## Mg(OH)Cl (P63mc)
r2SCAN+rVV10 results
wavenumber of the strongest IR band: 730 cm⁻¹
IR intensity of the strongest mode: 497 km/mol per formula unit
volume-normalized sum of all IR mode intensities: 33.65 km/mol per Å³
highest zone-centre vibrational wavenumber excluding the longitudinal-optical (LO) shift: 3719 cm⁻¹